{"formula": "Ba3ZnO4", "sg": "Amm2", "xc": "DFT (PBEsol)", "median energy of optical excitations [eV]": 6.835}
{"formula": "SiO2", "sg": "P6322", "case": "-1.6% uniaxial strain along [11-20]", "xc": "DFT (PBEsol)", "median energy of optical excitations [eV]": 12.85}
{"formula": "rhombohedral MgLu2HfO6", "sg": "R3, #146", "xc": "DFT (r2SCAN)", "median energy of optical excitations [eV]": 9.988}
{"formula": "tetragonal HfTiGe2O8", "sg": "I-4, #82", "case": "(001) in-plane biaxial strain of +1.6%", "xc": "DFT (r2SCAN)", "median energy of optical excitations [eV]": 7.680, "strain energy Es [meV per atom]": 7.558, "mean in-plane stress σ∥ (positive = tensile) [GPa]": 7.864}